Simulation summary

Within r²SCAN with independent particles and HSE06's gap, where absorption reaches 1 per μm, CuHgTeI (Pmma) is found to have a threshold energy hν for an absorption coefficient of 1 per micron of 2.15 eV.
Within r²SCAN+rVV10 with independent particles and HSE06's gap, where absorption reaches 1 per μm, cesium hexachlororhenate(IV) (Fm-3m) (gap: HSE06, wavelength: 589, thickness: 500) (remark: by direct transitions alone, 0.29 eV above the indirect gap) is found to have a threshold energy hν for an absorption coefficient of 1 per micron of 3.25 eV.